Computed values

[r²SCAN+rVV10 with HSE06 band edges] 2D heterostructure BiOBr/In2Se3-oct (remark: this method failed a lab check: barrier for holes): hole barrier from the lower sheet into the upper = 1.043 eV
[r²SCAN+rVV10 with HSE06 band edges] Mo0.25W0.75Se2 on MoSeTe (remark: this method failed a lab check: barrier for holes): hole barrier from the lower sheet into the upper = 0.320 eV
[r²SCAN+rVV10 with HSE06 band edges] 2D heterostructure SnO/ZrNCl (remark: this method failed a lab check: barrier for holes): hole barrier from the lower sheet into the upper = -1.31 eV
[r²SCAN+rVV10 with HSE06 band edges] 2D heterostructure BiOCl/In2Se3-tet (remark: this method failed a lab check: barrier for holes): hole barrier from the lower sheet into the upper = 2.69 eV
[r²SCAN+rVV10 with HSE06 band edges] 2D heterostructure WTeSe/BiOBr (remark: this method failed a lab check: barrier for holes): hole barrier from the lower sheet into the upper = -2.521 eV
[r²SCAN+rVV10 with HSE06 band edges] 2D heterostructure PtSeS/PtSeTe (remark: this method failed a lab check: barrier for holes): hole barrier from the lower sheet into the upper = 1.53 eV
[r²SCAN+rVV10 with HSE06 band edges] Mo0.75W0.25S2 on SiH (remark: this method failed a lab check: barrier for holes): hole barrier from the lower sheet into the upper = 0.613 eV
[r²SCAN+rVV10 with HSE06 band edges] 2D heterostructure phosphorene/ZrSSe (remark: this method failed a lab check: barrier for holes): hole barrier from the lower sheet into the upper = -0.859 eV
[r²SCAN+rVV10 with HSE06 band edges] 2D heterostructure PbBi2Te4/GeSe (remark: unreliable, as it has next to no gap; this method failed a lab check: barrier for holes): hole barrier from the lower sheet into the upper = 0.539 eV
[r²SCAN+rVV10 with HSE06 band edges] 2D heterostructure WSi2N4/SnSb2Te4 (remark: this method failed a lab check: barrier for holes): hole barrier from the lower sheet into the upper = 0.749 eV
[r²SCAN+rVV10 with HSE06 band edges] 2D heterostructure WTe2/HfSSe (remark: unreliable, as it has next to no gap; this method failed a lab check: barrier for holes): hole barrier from the lower sheet into the upper = -1.37 eV
[r²SCAN+rVV10 with HSE06 band edges] 2D heterostructure Mo0.25W0.75S2/HgI2 (remark: this method failed a lab check: barrier for holes): hole barrier from the lower sheet into the upper = -0.481 eV
[r²SCAN+rVV10 with HSE06 band edges] 2D heterostructure ZrSe3/Cu2WS4 (remark: this method failed a lab check: barrier for holes): hole barrier from the lower sheet into the upper = -0.526 eV
[r²SCAN+rVV10 with HSE06 band edges] GeS on MoSi2N4 (remark: this method failed a lab check: barrier for holes): hole barrier from the lower sheet into the upper = -0.489 eV
[r²SCAN+rVV10 with HSE06 band edges] ZrNI on HfS2 (remark: this method failed a lab check: barrier for holes): hole barrier from the lower sheet into the upper = -1.492 eV